## rhombohedral FeCoSi₄ (iron cobalt silicide) [R3̄m, No. 166]
rev-vdW-DF2 results
volume of the conventional unit cell (hexagonal axes, 18 atoms): 232.4 Å³

## AlB2PAs2 [Imm2]
r2SCAN results
volume of the conventional unit cell (12 atoms): 189.3 Å³
volume per atom: 15.78 Å³

## trigonal GeSi₃ [P3m1, No. 156]
MACE-MPA-0 (machine-learned potential) results
volume of the conventional unit cell: 84.78 Å³
number of formula units Z: 1

## antiperovskite La₃AlC
LAK results
volume of the conventional unit cell (Z = 1): 147.2 Å³

## tetragonal Ba₂MnVO₆ (barium manganese vanadium oxide) [P4/mmm, No. 123]
MACE-MPA-0 (machine-learned potential) results
volume of the conventional unit cell: 131.4 Å³
number of formula units Z: 1

## orthorhombic Fe-Co-Pt-Ni compound Fe₃CoPt₂Ni₂ [Pmmm, No. 47]
PBEsol results
volume of the conventional unit cell (8 atoms): 96.21 Å³
volume per atom: 12.03 Å³

## cubic H₈N₂ClF [F4̄3m, No. 216]
SevenNet-l3i5 (machine-learned potential) results
volume of the conventional unit cell: 397.6 Å³
number of atoms in the cell: 48

## Ru2FeSn [Fm-3m]
PBE results
volume of the conventional unit cell (16 atoms): 246.3 Å³

## monoclinic Na₂CdSe₂ (sodium cadmium selenide) [Cc, No. 9]
HSE06 results
volume of the conventional unit cell: 528.2 Å³
number of formula units Z: 4

## cubic Cd₃PbS₄ (cadmium lead sulfide) [Pm3̄m, No. 221]
rev-vdW-DF2 results
volume of the conventional unit cell: 175.1 Å³
number of atoms in the cell: 8

## cubic NaBaTiBiO₆ [F4̄3m, No. 216]
PBEsol results
volume of the conventional unit cell: 529.4 Å³
number of formula units Z: 4

## hexagonal TaTi₂AlB₈ (tantalum titanium aluminum boride) [P6/mmm, No. 191]
PBEsol results
volume of the conventional unit cell (Z = 1): 103.0 Å³

## orthorhombic NiSnSb₂ (nickel tin antimonide) [Immm, No. 71]
r2SCAN results
volume of the conventional unit cell: 764.2 Å³
number of atoms in the cell: 32
volume per atom: 23.88 Å³

## rhombohedral La₂CS [R3̄m, No. 166]
r2SCAN results
volume of the conventional unit cell (hexagonal axes, 12 atoms): 283.8 Å³

## tetragonal SnS₂ (tin sulfide) [I4̄2d, No. 122]
LDA results
volume of the conventional unit cell (12 atoms): 299.5 Å³

## post-perovskite CaSnO₃
PBEsol results
volume of the conventional unit cell: 243.8 Å³
number of atoms in the cell: 20
volume per atom: 12.19 Å³

## tetragonal ordered Cs₀.₅Rb₀.₅SrBi [P4mm, No. 99]
HSE06 results
volume of the conventional unit cell (6 atoms): 297.4 Å³

## monoclinic LiPSe₂ [C2/m, No. 12]
WC results
volume of the conventional unit cell: 324.0 Å³
number of formula units Z: 4
volume per atom: 20.25 Å³

## HoAgTeS [P3m1]
r²SCAN+rVV10 results
volume of the conventional unit cell (Z = 1): 107.6 Å³
volume per atom: 26.91 Å³

## cubic Y-Ta-Al compound YTaAl₄ [F4̄3m, No. 216]
PBEsol results
volume of the conventional unit cell: 418.6 Å³
number of formula units Z: 4

## Ni3Sn-type Mg₀.₇₅Cd₀.₂₅
r2SCAN results
volume of the conventional unit cell: 170.2 Å³
number of atoms in the cell: 8

## Mo2IrZn [P4/mmm]
HSE06 results
volume of the conventional unit cell (Z = 1): 58.02 Å³
volume per atom: 14.51 Å³

## hexagonal ordered Ta₀.₅Nb₁.₅CN [P6̄m2, No. 187]
PET-OMat-S (machine-learned potential) results
volume of the conventional unit cell (8 atoms): 88.78 Å³
volume per atom: 11.10 Å³

## orthorhombic Au₃Sb₂Sn [Cmmm, No. 65]
AM05 results
volume of the conventional unit cell: 264.2 Å³
number of formula units Z: 2
volume per atom: 22.02 Å³